DFT results

KMnF2Cl2 (P4/mmm); r2SCAN meta-GGA; total spin moment: 4.00 μB per formula unit
thorium oxide (P6̄2m, no. 189); r2SCAN+rVV10; total spin moment per formula unit: 0.00 μB
AgMn₅Ge₄ (R3̄, no. 148); r2SCAN meta-GGA (remark: the magnetic order is undecided); magnetic moment: 15.48 μB/formula unit
MnTe₂O₅ (P4₂/nbc, no. 133); r2SCAN+U; magnetic moment: 0.00 μB per formula unit